| formula | space group | theory | result |
|---|---|---|---|
| Mn1 Pt2 Ta1 | I4/mmm, no. 139 | DFT-LDA | volume of the conventional unit cell (8 atoms) 114.2 Å³; volume per atom 14.28 Å³ |
| Ac1 K3 O6 Y2 | C2/m, no. 12 | r2SCAN meta-GGA | unit cell volume (Z = 2) 417.6 Å³ |
| LaMn3O4 | Pm-3n | r2SCAN meta-GGA | cell volume 202.5 Å³; number of atoms in the cell 16 |
| Ba1 Ga1 K1 O3 | C2/m, no. 12 | SevenNet-0 (machine-learned potential) | conventional cell volume (24 atoms) 483.9 Å³; volume per atom 20.16 Å³ |
| ordered In0.5Al0.5N | P3m1, no. 156 | DFT (PBEsol) | volume of the unit cell 51.66 Å³; number of atoms in the cell 4 |
| Al1 Se2 Tl1 | I4/mcm, no. 140 | r²SCAN+rVV10 | unit cell volume 414.6 Å³; number of atoms in the cell 16 |
| hexagonal magnesium diboride | - | PET-OMat-S (machine-learned potential) | unit cell volume 28.85 Å³; number of formula units Z 1 |
| zinc indium selenide | P-42m, no. 111 | PET-OMat-S (machine-learned potential) | volume of the conventional unit cell (Z = 1) 198.6 Å³; volume per atom 28.37 Å³ |
| Ba1 O6 Pb1 Ti2 | Pmm2, no. 25 | HSE06 hybrid DFT | volume of the unit cell 130.9 Å³; number of formula units Z 1 |
| Au1 O2 Sb1 | R-3m, no. 166 | DFT (PBEsol) | unit cell volume (hexagonal axes) 204.2 Å³; number of atoms in the cell 12; volume per atom 17.02 Å³ |
| Al2 Ca1 O6 Ti1 | R-3, no. 148 | PET-OMat-S (machine-learned potential) | cell volume (hexagonal axes, 30 atoms) 362.6 Å³ |
| Cr2 V3 | I4/mmm, no. 139 | r2SCAN meta-GGA | unit cell volume 126.4 Å³; number of formula units Z 2 |